{"formula": "CsF6I", "sg": "R-3", "xc": "PET-MAD-S 1.6 (machine-learned potential)", "unit cell volume (hexagonal axes) [Å³]": 450.5, "number of formula units Z": 3}
{"formula": "TaNbO5", "sg": "Cm", "xc": "MACE-MPA-0 (machine-learned potential)", "cell volume [Å³]": 202.5, "number of formula units Z": 2}
{"formula": "Mg13Pb5Tl", "sg": "P3m1", "xc": "r²SCAN", "cell volume V [Å³]": 490.0, "number of atoms in the cell": 19, "volume per atom [Å³]": 25.79}
{"formula": "InN2Y", "sg": "I-42d", "xc": "MACE-MPA-0 (machine-learned potential)", "cell volume [Å³]": 279.9, "number of formula units Z": 4}
{"formula": "Al4AsPSb2", "sg": "R3m", "xc": "LDA", "unit cell volume (hexagonal axes) [Å³]": 591.1, "number of formula units Z": 3}
{"formula": "Co2Ga3NaO8", "sg": "Pmna", "xc": "PBE+U", "volume of the conventional unit cell [Å³]": 301.0, "number of atoms in the cell": 28}
{"formula": "Au2CuPt3", "sg": "C2/m", "xc": "EAM (force field)", "cell volume [Å³]": 178.9, "number of atoms in the cell": 12}
{"formula": "C5NbTa4", "sg": "R-3m", "xc": "SevenNet-0 (machine-learned potential)", "volume of the unit cell (hexagonal axes) [Å³]": 339.1, "number of atoms in the cell": 30}